First-principles data

At the SevenNet-l3i5 (machine-learned potential) level, LuGeBi (Cmcm) shows a conventional cell volume (Z = 4) of 301.1 Å³.
At the r2SCAN+rVV10 level, monoclinic Mn2NbS6 (C2/m, #12) shows a conventional cell volume of 338.6 Å³, a number of formula units Z of 2 and a volume per atom of 18.81 Å³.
At the r2SCAN+rVV10 level, trigonal SiSn (P-3m1, #164) shows a conventional cell volume (4 atoms) of 106.8 Å³.
According to rVV10, monoclinic CrPtS4 (P2/m, #10) has a conventional cell volume of 110.2 Å³ and a number of atoms in the cell of 6.
According to r2SCAN+U+rVV10, orthorhombic Rb2CoBr5 (Pmmm, #47) has a conventional cell volume (Z = 1) of 263.6 Å³.
According to r2SCAN meta-GGA, hexagonal Y2CuAuO4 (P-6m2, #187) has a conventional cell volume (Z = 1) of 127.2 Å³.
At the r2SCAN meta-GGA level, orthorhombic ZrNbSi2 (Pmmm, #47) shows a conventional cell volume of 67.47 Å³ and a number of formula units Z of 1.
According to OFR2, tetragonal HfCrN (P4/nmm, #129) has a conventional cell volume of 69.65 Å³, a number of formula units Z of 2 and a volume per atom of 11.61 Å³.
According to r2SCAN+U, orthorhombic Ac2Mg2O5 (Ima2, #46) has a conventional cell volume (36 atoms) of 523.1 Å³ and a volume per atom of 14.53 Å³.
At the MACE-MPA-0 (machine-learned potential) level, Pd6Ge2Si (P-62m) shows a conventional cell volume (9 atoms) of 135.8 Å³.
According to DFT (PBE), trigonal GeZnO2 (P3m1, #156) (remark: doubtful) has a conventional cell volume (4 atoms) of 63.62 Å³.
According to DFT (PBEsol), Li2ZnGe (F-43m) has a conventional cell volume (16 atoms) of 224.2 Å³.
According to optB86b-vdW, hexagonal HgP2 (P6_3/mmc, #194) has a conventional cell volume (Z = 2) of 136.0 Å³.
According to r2SCAN+rVV10, monoclinic K3NaNp2Te6 (C2/m, #12) has a conventional cell volume of 861.8 Å³, a number of formula units Z of 2 and a volume per atom of 35.91 Å³.
According to EAM (force field), orthorhombic MoW3Pt8 (Immm, #71) has a conventional cell volume of 395.2 Å³, a number of formula units Z of 2 and a volume per atom of 16.47 Å³.
According to r2SCAN meta-GGA, Y2NiRuGa4 (Amm2) has a conventional cell volume (16 atoms) of 284.3 Å³.
At the PET-OMat-S (machine-learned potential) level, orthorhombic RuNiCuAl3 (Amm2, #38) shows a conventional cell volume (12 atoms) of 155.3 Å³.
According to DFT (PBEsol), Pr2Hf2O5S2 (I4/mmm) has a conventional cell volume (22 atoms) of 368.4 Å³.
According to DFT (PBE), rhombohedral SnGeSe2 (R-3m, #166) has a conventional cell volume (hexagonal axes) of 305.3 Å³ and a number of formula units Z of 3.
At the MACE-MPA-0+D3(BJ) (machine-learned potential) level, monoclinic lanthanum yttrium oxide (LaYO3) (C2/m, #12) shows a conventional cell volume of 299.0 Å³ and a number of atoms in the cell of 20.
At the CHGNet 0.3.0 (machine-learned potential) level, tetragonal PZT 50/50 (Pb2ZrTiO6) (P4mm, #99) (remark: doubtful: it relaxed to a cell whose proportions differ from the given one's by over 8%) shows a conventional cell volume of 145.7 Å³ and a number of atoms in the cell of 10.
According to r2SCAN meta-GGA, orthorhombic PrCu3Ga2 (Cmmm, #65) has a conventional cell volume of 195.1 Å³, a number of formula units Z of 2 and a volume per atom of 16.26 Å³.
According to DFT-LDA, orthorhombic MgCd3S2Te2 (Fmm2, #42) has a conventional cell volume of 906.6 Å³, a number of formula units Z of 4 and a volume per atom of 28.33 Å³.
According to r2SCAN+D4, orthorhombic bismuth oxide (Bi2O3) (Pnma, #62) has a conventional cell volume of 334.4 Å³ and a number of atoms in the cell of 20.
At the r2SCAN+rVV10 level, tetragonal Ba2BiF (P4/nmm, #129) shows a conventional cell volume (Z = 2) of 264.3 Å³ and a volume per atom of 33.04 Å³.
At the r2SCAN meta-GGA level, tetragonal BaInAs (P4/nmm, #129) shows a conventional cell volume (Z = 2) of 211.7 Å³.
At the r2SCAN meta-GGA level, cubic Co7NiGe16 (Fm-3m, #225) shows a conventional cell volume (96 atoms) of 1409 Å³.
At the PBE+D3(BJ) level, Bi2TeSSe (Pm) shows a conventional cell volume (Z = 2) of 289.0 Å³.
At the r2SCAN meta-GGA level, Zr5Fe2Pd (I4/mcm) shows a conventional cell volume of 605.1 Å³ and a number of formula units Z of 4.
At the r2SCAN+rVV10 level, Pu2Br3F (C2/m) shows a conventional cell volume of 700.8 Å³ and a number of formula units Z of 4.
At the DFT (PBE) level, rhombohedral Ga3B2P3Sb2 (R3m, #160) shows a conventional cell volume (hexagonal axes) of 600.5 Å³ and a number of atoms in the cell of 30.
At the SevenNet-l3i5 (machine-learned potential) level, monoclinic HfSn3O8 (C2/m, #12) shows a conventional cell volume (24 atoms) of 303.9 Å³.